Calculated properties

Compound, Space group, Method, Mean electron effective mass [m_e]
In2Cr2TiS6, C2/m, r2SCAN, 2.70